## Nb₄AlC₃ MAX phase
G0W0 from r²SCAN results
hot-electron lifetime at 2 eV (G0W0): 7.6 fs
electron inelastic mean free path λ at 2 eV in the G0W0 approximation: 2.7 nm
electron inelastic mean free path λ at 5 eV in the G0W0 approximation: 0.7 nm
G0W0 quasiparticle lifetime of holes 2 eV below the Fermi level: 12.7 fs
inelastic scattering length of holes at 2 eV in the G0W0 approximation: 4.0 nm

## amorphous ZrSiO4, holes trapped by the film itself, mean over sites
HSE06 results
remark: this method missed its lab check; a learned potential made the glass; only 2 of 6 sites gave a value
E_vert(+2→+1) referenced to the valence band maximum: 5.25 eV
vertical charge transition level below the CBM, charge +2 to +1: 0.30 eV

## TaAl (I4₁/amd)
optB86b-vdW results
average DOS within approximately ±0.2 eV of the Fermi level: 0.584 states/eV per atom
average v_F: 4.847 10⁵ m/s

## C₄H₅CdN₃O₆ (P2₁/c)
r²SCAN+rVV10 shifted to the HSE06 gap results
absorption threshold for vertical transitions at α = 1 μm⁻¹: 5.33 eV
calculated excess of the optical onset over the energy gap: 0.09 eV
absorption threshold for vertical transitions at α = 10 μm⁻¹: 5.83 eV
absorption coefficient at 589 nm from direct transitions: 0.00 per μm
ideal solar cell efficiency for a 0.5 μm thick absorber with direct absorption only: 0.0 %